Computed values

Tl3(SeH)4 (P-1) / r2SCAN+rVV10 / hyperbolic bandwidth 1.14 eV / ⟨ε_2^inter⟩ (800–2500 nm) 1.9
YRuPdSi2 (I-4m2) / r2SCAN meta-GGA / hyperbolic bandwidth 0.00 eV / ⟨ε_2^inter⟩ (800–2500 nm) 32